Calculated properties

- tetragonal ThOSe [P4/nmm], small hole polaron: r²SCAN (remark: no self-trapped carrier was found) self-trapping energy 0.00 eV